Within rVV10, Zr2Te4SeS in Pm, No. 6 is found to have a unit-cell volume of 219.6 Å³ and a number of formula units Z of 1.
intermetallic In2SnBi2 in C2/m, No. 12 was studied in HSE06, where its cell volume equals 583.8 Å³, its number of formula units Z equals 4 and its volume per atom equals 29.19 Å³.
intermetallic Ti6Co5Ir in Immm, No. 71 was studied in PET-OMat-S (machine-learned potential), where its cell volume (Z = 2) equals 327.8 Å³.
Within PBEsol, Ba2SrB2O6 in C2/m, No. 12 is found to have a unit cell volume (22 atoms) of 316.0 Å³ and a volume per atom of 14.37 Å³.
Within PET-OMat-S (machine-learned potential), intermetallic Ti3Zr3VBi2 in P-62m, No. 189 is found to have a cell volume (Z = 1) of 189.8 Å³ and a volume per atom of 21.09 Å³.
Within rev-vdW-DF2, CrSb2 in Pnnm is found to have a volume of the conventional unit cell (6 atoms) of 136.3 Å³.
mercury beryllium fluoride (Hg2BeF4) in P2/c, No. 13 was studied in r²SCAN, where its unit cell volume (14 atoms) equals 225.1 Å³.
Ca2Cu3Zn in P63/mmc was studied in r²SCAN, where its cell volume equals 212.0 Å³ and its number of atoms in the cell equals 12.
Within PBEsol, intermetallic Mo3W in Fm-3m, No. 225 is found to have a unit cell volume of 247.0 Å³, a number of formula units Z of 4 and a volume per atom of 15.44 Å³.
intermetallic TaPd2Au6 in C2/m, No. 12 was studied in MACE-MPA-0 (machine-learned potential), where its unit-cell volume (Z = 2) equals 310.7 Å³.
Within PBE+U, lithium barium manganese oxide (LiBa2Mn3O6) in Fmmm, No. 69 is found to have a unit cell volume of 1406 Å³ and a number of atoms in the cell of 96.
Within r²SCAN, Heusler Ni2HfSn is found to have a unit cell volume of 240.8 Å³ and a number of atoms in the cell of 16.
VNbO4 in I41md was studied in PBEsol, where its unit cell volume equals 258.6 Å³ and its number of atoms in the cell equals 24.
Within r²SCAN, strontium lanthanum gallium oxide (SrLaGaO4) in I4mm, No. 107 is found to have a cell volume (14 atoms) of 186.3 Å³.
Within LDA, half-Heusler YNiSb is found to have a cell volume (Z = 4) of 238.3 Å³.
Within r²SCAN, O3-NaTiO2 is found to have a volume of the unit cell (hexagonal axes, 12 atoms) of 125.4 Å³.